First-principles data

| Formula | Space group | Functional | Refractive index n (λ → ∞) | Electronic part of the relative permittivity (εel) | RI at 589 nm | Long-wavelength refractive-index anisotropy | Birefringence (λ = 589 nm) | Abbe number Vd |
|---|---|---|---|---|---|---|---|---|
| RbSc(SeO3)(SeO4) | R-3m | r²SCAN shifted to the HSE06 gap | 1.71 | 2.92 | 1.73 | 0.082 | 0.089 | 43 |
| LaHfSbO6 | P-31c | r²SCAN shifted to the HSE06 gap | 1.90 | 3.62 | 1.93 | 0.060 | 0.064 | 45 |